## DyRu4B4 (I41/acd)
r²SCAN results
unsigned quadrupole coupling constant (QCC) of B: 0.415 MHz
position of the highest-frequency peak in the boron NQR spectrum: 0.229 MHz

## BaSr2Al2Sn2 (Immm)
r²SCAN results
unsigned quadrupole coupling constant (QCC) of Sr: 1.17 MHz
position of the highest-frequency peak in the strontium NQR spectrum: 0.184 MHz
electric field gradient V_zz at Al: -1.18 ×10²¹ V/m²
asymmetry parameter η of the Al EFG tensor: 0.05
unsigned quadrupole coupling constant (QCC) of Al: 4.18 MHz
position of the highest-frequency peak in the aluminum NQR spectrum: 1.25 MHz

## Ni2Zr5Sb (I4/mcm, No. 140)
r²SCAN results
unsigned quadrupole coupling constant (QCC) of Sb: 38.3 MHz
position of the highest-frequency peak in the antimony NQR spectrum: 11.5 MHz

## NiNb2S5 (Cmcm, No. 63)
r2SCAN+rVV10 results
unsigned quadrupole coupling constant (QCC) of Nb: 21.2 MHz
position of the highest-frequency peak in the niobium NQR spectrum: 3.26 MHz

## SrMgAg2Ga (Imm2)
r²SCAN results
unsigned quadrupole coupling constant (QCC) of Mg: 3.08 MHz
position of the highest-frequency peak in the magnesium NQR spectrum: 0.912 MHz
electric field gradient V_zz at Ga: 3.58 ×10²¹ V/m²
asymmetry parameter η of the Ga EFG tensor: 0.46
unsigned quadrupole coupling constant (QCC) of Ga: 14.8 MHz
position of the highest-frequency peak in the gallium NQR spectrum: 7.67 MHz

## C12H9BrClN3O3 (Cc, No. 9)
r2SCAN+rVV10 results
unsigned quadrupole coupling constant (QCC) of Cl: 71.4 MHz
position of the highest-frequency peak in the chlorine NQR spectrum: 36.0 MHz

## Bi3ReO8 (I213)
r²SCAN results
unsigned quadrupole coupling constant (QCC) of Re: 154 MHz
position of the highest-frequency peak in the rhenium NQR spectrum: 46.2 MHz

## C5H9GdN2O8 (C2221, No. 20)
r2SCAN+rVV10 results
unsigned quadrupole coupling constant (QCC) of Gd: 287 MHz
position of the highest-frequency peak in the gadolinium NQR spectrum: 153 MHz

## Al3RuLa3Ge2 (P-62m, No. 189)
r²SCAN results
unsigned quadrupole coupling constant (QCC) of Ru: 47.7 MHz
position of the highest-frequency peak in the ruthenium NQR spectrum: 14.3 MHz
electric field gradient V_zz at Al: -3.20 ×10²¹ V/m²
asymmetry parameter η of the Al EFG tensor: 0.18
unsigned quadrupole coupling constant (QCC) of Al: 11.3 MHz
position of the highest-frequency peak in the aluminum NQR spectrum: 3.38 MHz

## MnPtGe (Pnma)
r²SCAN results
unsigned quadrupole coupling constant (QCC) of Ge: 28.1 MHz
position of the highest-frequency peak in the germanium NQR spectrum: 4.36 MHz

## Sc2LaRb3Te6 (C2/m, No. 12)
r2SCAN+rVV10 results
unsigned quadrupole coupling constant (QCC) of Sc: 0.537 MHz
position of the highest-frequency peak in the scandium NQR spectrum: 0.115 MHz

## PtK2O2 (Immm, No. 71)
r²SCAN results
unsigned quadrupole coupling constant (QCC) of O: 5.95 MHz
position of the highest-frequency peak in the oxygen NQR spectrum: 1.64 MHz

## BiAu3Pd4 (I4/mmm, No. 139)
r²SCAN results
unsigned quadrupole coupling constant (QCC) of Bi: 122 MHz
position of the highest-frequency peak in the bismuth NQR spectrum: 20.4 MHz

## K2GaB5O10·4H2O (C2221, No. 20)
r²SCAN results
unsigned quadrupole coupling constant (QCC) of Ga: 7.63 MHz
position of the highest-frequency peak in the gallium NQR spectrum: 3.86 MHz

## LaRuGa2 (Pnma)
r²SCAN results
unsigned quadrupole coupling constant (QCC) of Ru: 63.3 MHz
position of the highest-frequency peak in the ruthenium NQR spectrum: 18.5 MHz
electric field gradient V_zz at Ga: 9.65 ×10²¹ V/m²
asymmetry parameter η of the Ga EFG tensor: 0.42
unsigned quadrupole coupling constant (QCC) of Ga: 39.9 MHz
position of the highest-frequency peak in the gallium NQR spectrum: 20.5 MHz

## InO2H (Pmn21, No. 31)
r²SCAN results
unsigned quadrupole coupling constant (QCC) of H: 0.145 MHz
position of the highest-frequency peak in the hydrogen NQR spectrum: 0.111 MHz